Computed values

We ran r2SCAN meta-GGA on Co3Sr4C5 (P-1) and found that its K/G is 2.33, its longitudinal sound velocity vL is 4.91 km s⁻¹, its transverse acoustic velocity is 2.56 km s⁻¹, its Debye sound velocity vD is 2.87 km s⁻¹, its T_Debye is 326 K and its lower limit of lattice thermal conductivity is 0.81 W/(m·K).
When SnZn2Ir4Fe (P4/mmm) is calculated with r2SCAN meta-GGA (remark: metallic, and in good metals electrons carry most of the heat), the K/G is 2.41, the longitudinal sound velocity vL is 4.85 km s⁻¹, the transverse acoustic velocity is 2.51 km s⁻¹, the Debye sound velocity vD is 2.81 km s⁻¹, the T_Debye is 344 K and the lower limit of lattice thermal conductivity is 0.93 W/(m·K).
We ran r²SCAN+rVV10 on CaSr2Ba3Te6 (C2/m) and found that its K/G is 1.68, its longitudinal sound velocity vL is 3.57 km s⁻¹, its transverse acoustic velocity is 2.06 km s⁻¹, its Debye sound velocity vD is 2.29 km s⁻¹, its T_Debye is 201 K and its lower limit of lattice thermal conductivity is 0.37 W/(m·K).
When InWNb6 (Pm-3) is calculated with r2SCAN meta-GGA (remark: metallic, and in good metals electrons carry most of the heat), the K/G is 2.49, the longitudinal sound velocity vL is 5.40 km s⁻¹, the transverse acoustic velocity is 2.76 km s⁻¹, the Debye sound velocity vD is 3.09 km s⁻¹, the T_Debye is 351 K and the lower limit of lattice thermal conductivity is 0.88 W/(m·K).
When BiNi2Sc5 (I4/mcm) is calculated with r2SCAN meta-GGA (remark: metallic, and in good metals electrons carry most of the heat), the K/G is 3.47, the longitudinal sound velocity vL is 3.74 km s⁻¹, the transverse acoustic velocity is 1.71 km s⁻¹, the Debye sound velocity vD is 1.92 km s⁻¹, the T_Debye is 208 K and the lower limit of lattice thermal conductivity is 0.53 W/(m·K).
When C2H8CdCl3N (P21/c) is calculated with r²SCAN+rVV10, the K/G is 2.79, the longitudinal sound velocity vL is 3.24 km s⁻¹, the transverse acoustic velocity is 1.59 km s⁻¹, the Debye sound velocity vD is 1.79 km s⁻¹, the T_Debye is 232 K and the lower limit of lattice thermal conductivity is 0.68 W/(m·K).
We ran r²SCAN+rVV10 on In2SbP (Cm) and found that its K/G is 2.07, its longitudinal sound velocity vL is 4.16 km s⁻¹, its transverse acoustic velocity is 2.26 km s⁻¹, its Debye sound velocity vD is 2.52 km s⁻¹, its T_Debye is 242 K and its lower limit of lattice thermal conductivity is 0.50 W/(m·K).
When Nb4Mo5 (P-3m1) is calculated with r2SCAN meta-GGA (remark: metallic, and in good metals electrons carry most of the heat), the K/G is 2.47, the longitudinal sound velocity vL is 6.11 km s⁻¹, the transverse acoustic velocity is 3.13 km s⁻¹, the Debye sound velocity vD is 3.51 km s⁻¹, the T_Debye is 409 K and the lower limit of lattice thermal conductivity is 1.1 W/(m·K).
We ran r2SCAN meta-GGA on ZnMgO2 (I-42d) and found that its K/G is 3.01, its longitudinal sound velocity vL is 6.79 km s⁻¹, its transverse acoustic velocity is 3.26 km s⁻¹, its Debye sound velocity vD is 3.66 km s⁻¹, its T_Debye is 479 K and its lower limit of lattice thermal conductivity is 1.4 W/(m·K).
When AgLaSrTe2S (Cmcm) is calculated with r²SCAN+rVV10, the K/G is 1.77, the longitudinal sound velocity vL is 3.73 km s⁻¹, the transverse acoustic velocity is 2.12 km s⁻¹, the Debye sound velocity vD is 2.35 km s⁻¹, the T_Debye is 227 K and the lower limit of lattice thermal conductivity is 0.47 W/(m·K).
We ran r2SCAN meta-GGA on SnCu6O8 (Fm-3m) and found that its K/G is 3.63, its longitudinal sound velocity vL is 6.14 km s⁻¹, its transverse acoustic velocity is 2.76 km s⁻¹, its Debye sound velocity vD is 3.11 km s⁻¹, its T_Debye is 396 K and its lower limit of lattice thermal conductivity is 1.2 W/(m·K).
When ZnO is calculated with r2SCAN meta-GGA, the K/G is 3.57, the longitudinal sound velocity vL is 6.00 km s⁻¹, the transverse acoustic velocity is 2.71 km s⁻¹, the Debye sound velocity vD is 3.06 km s⁻¹, the T_Debye is 400 K and the lower limit of lattice thermal conductivity is 1.2 W/(m·K). Experimentally, it has a longitudinal speed of sound of 6.33 km/s, a transverse speed of sound of 2945 m/s (wurtzite) and a Debye temperature of 410 K (zincite, from elastic constants).
When BaLaCuTiO6 (Pmma) is calculated with r2SCAN meta-GGA, the K/G is 1.68, the longitudinal sound velocity vL is 7.02 km s⁻¹, the transverse acoustic velocity is 4.04 km s⁻¹, the Debye sound velocity vD is 4.49 km s⁻¹, the T_Debye is 582 K and the lower limit of lattice thermal conductivity is 1.6 W/(m·K).
We ran r2SCAN meta-GGA on Au2YLa2 (P4/mbm) (remark: metallic, and in good metals electrons carry most of the heat) and found that its K/G is 3.97, its longitudinal sound velocity vL is 3.11 km s⁻¹, its transverse acoustic velocity is 1.35 km s⁻¹, its Debye sound velocity vD is 1.53 km s⁻¹, its T_Debye is 149 K and its lower limit of lattice thermal conductivity is 0.35 W/(m·K).
When VRbP2O7 (P21/c) is calculated with r²SCAN+U, the K/G is 1.43, the longitudinal sound velocity vL is 5.86 km s⁻¹, the transverse acoustic velocity is 3.52 km s⁻¹, the Debye sound velocity vD is 3.90 km s⁻¹, the T_Debye is 485 K and the lower limit of lattice thermal conductivity is 1.3 W/(m·K).
When La2Te2S (Cmc21) is calculated with r²SCAN+rVV10, the K/G is 2.42, the longitudinal sound velocity vL is 3.74 km s⁻¹, the transverse acoustic velocity is 1.93 km s⁻¹, the Debye sound velocity vD is 2.16 km s⁻¹, the T_Debye is 200 K and the lower limit of lattice thermal conductivity is 0.41 W/(m·K).
We ran r²SCAN+rVV10 on HgPb2O2Cl2 (C2/m) and found that its K/G is 2.73, its longitudinal sound velocity vL is 2.77 km s⁻¹, its transverse acoustic velocity is 1.37 km s⁻¹, its Debye sound velocity vD is 1.54 km s⁻¹, its T_Debye is 165 K and its lower limit of lattice thermal conductivity is 0.40 W/(m·K).
When Ni2GdSi2 (I4/mmm) is calculated with r2SCAN meta-GGA (remark: metallic, and in good metals electrons carry most of the heat), the K/G is 1.89, the longitudinal sound velocity vL is 5.75 km s⁻¹, the transverse acoustic velocity is 3.20 km s⁻¹, the Debye sound velocity vD is 3.56 km s⁻¹, the T_Debye is 430 K and the lower limit of lattice thermal conductivity is 1.1 W/(m·K).
We ran r2SCAN meta-GGA on Ag2TiI6O18 (R-3) and found that its K/G is 2.17, its longitudinal sound velocity vL is 3.22 km s⁻¹, its transverse acoustic velocity is 1.72 km s⁻¹, its Debye sound velocity vD is 1.92 km s⁻¹, its T_Debye is 235 K and its lower limit of lattice thermal conductivity is 0.63 W/(m·K).
We ran r2SCAN meta-GGA on IrLaAs (P63/mmc) (remark: metallic, and in good metals electrons carry most of the heat) and found that its K/G is 3.94, its longitudinal sound velocity vL is 3.97 km s⁻¹, its transverse acoustic velocity is 1.73 km s⁻¹, its Debye sound velocity vD is 1.95 km s⁻¹, its T_Debye is 207 K and its lower limit of lattice thermal conductivity is 0.52 W/(m·K).
We ran r2SCAN meta-GGA on Y2Pt4Ga5 (Fmmm) (remark: metallic, and in good metals electrons carry most of the heat) and found that its K/G is 2.49, its longitudinal sound velocity vL is 4.42 km s⁻¹, its transverse acoustic velocity is 2.26 km s⁻¹, its Debye sound velocity vD is 2.53 km s⁻¹, its T_Debye is 286 K and its lower limit of lattice thermal conductivity is 0.72 W/(m·K).
We ran r2SCAN meta-GGA on PtCuSe4 (P2/m) (remark: metallic, and in good metals electrons carry most of the heat) and found that its K/G is 1.39, its longitudinal sound velocity vL is 3.07 km s⁻¹, its transverse acoustic velocity is 1.86 km s⁻¹, its Debye sound velocity vD is 2.05 km s⁻¹, its T_Debye is 222 K and its lower limit of lattice thermal conductivity is 0.50 W/(m·K).
When Cr3N2 (R-3c) is calculated with r2SCAN meta-GGA (remark: metallic, and in good metals electrons carry most of the heat), the K/G is 1.57, the longitudinal sound velocity vL is 7.37 km s⁻¹, the transverse acoustic velocity is 4.32 km s⁻¹, the Debye sound velocity vD is 4.79 km s⁻¹, the T_Debye is 666 K and the lower limit of lattice thermal conductivity is 1.9 W/(m·K).
When HfMg2Sc2 (I4/mmm) is calculated with r2SCAN meta-GGA (remark: metallic, and in good metals electrons carry most of the heat), the K/G is 1.51, the longitudinal sound velocity vL is 4.88 km s⁻¹, the transverse acoustic velocity is 2.89 km s⁻¹, the Debye sound velocity vD is 3.20 km s⁻¹, the T_Debye is 334 K and the lower limit of lattice thermal conductivity is 0.73 W/(m·K).
We ran r2SCAN meta-GGA on SnYO2N (P63cm) and found that its K/G is 2.03, its longitudinal sound velocity vL is 6.79 km s⁻¹, its transverse acoustic velocity is 3.70 km s⁻¹, its Debye sound velocity vD is 4.13 km s⁻¹, its T_Debye is 513 K and its lower limit of lattice thermal conductivity is 1.4 W/(m·K).
When YLaAsS (R3m) is calculated with r²SCAN+rVV10 (remark: metallic, and in good metals electrons carry most of the heat), the K/G is 1.64, the longitudinal sound velocity vL is 5.23 km s⁻¹, the transverse acoustic velocity is 3.03 km s⁻¹, the Debye sound velocity vD is 3.36 km s⁻¹, the T_Debye is 343 K and the lower limit of lattice thermal conductivity is 0.74 W/(m·K).
When Fe2Y2Si2C (C2/m) is calculated with r2SCAN meta-GGA (remark: metallic, and in good metals electrons carry most of the heat), the K/G is 1.37, the longitudinal sound velocity vL is 6.28 km s⁻¹, the transverse acoustic velocity is 3.82 km s⁻¹, the Debye sound velocity vD is 4.22 km s⁻¹, the T_Debye is 502 K and the lower limit of lattice thermal conductivity is 1.2 W/(m·K).
When Ba6SbP3 (P21/m) is calculated with r²SCAN+rVV10, the K/G is 2.48, the longitudinal sound velocity vL is 3.27 km s⁻¹, the transverse acoustic velocity is 1.67 km s⁻¹, the Debye sound velocity vD is 1.87 km s⁻¹, the T_Debye is 163 K and the lower limit of lattice thermal conductivity is 0.32 W/(m·K).
When NiCo (R-3m) is calculated with r2SCAN meta-GGA (remark: metallic, and in good metals electrons carry most of the heat), the K/G is 2.07, the longitudinal sound velocity vL is 6.30 km s⁻¹, the transverse acoustic velocity is 3.41 km s⁻¹, the Debye sound velocity vD is 3.81 km s⁻¹, the T_Debye is 516 K and the lower limit of lattice thermal conductivity is 1.5 W/(m·K).
When SrS2O7 (P-1) is calculated with r2SCAN meta-GGA, the K/G is 2.03, the longitudinal sound velocity vL is 3.10 km s⁻¹, the transverse acoustic velocity is 1.69 km s⁻¹, the Debye sound velocity vD is 1.88 km s⁻¹, the T_Debye is 210 K and the lower limit of lattice thermal conductivity is 0.51 W/(m·K).
When Ba7Br2Cl12 (P-6) is calculated with r²SCAN+rVV10, the K/G is 2.68, the longitudinal sound velocity vL is 3.60 km s⁻¹, the transverse acoustic velocity is 1.79 km s⁻¹, the Debye sound velocity vD is 2.01 km s⁻¹, the T_Debye is 193 K and the lower limit of lattice thermal conductivity is 0.41 W/(m·K).
When V2MoMn3B4 (Amm2) is calculated with r2SCAN meta-GGA (remark: metallic, and in good metals electrons carry most of the heat), the K/G is 1.21, the longitudinal sound velocity vL is 8.34 km s⁻¹, the transverse acoustic velocity is 5.23 km s⁻¹, the Debye sound velocity vD is 5.76 km s⁻¹, the T_Debye is 804 K and the lower limit of lattice thermal conductivity is 2.3 W/(m·K).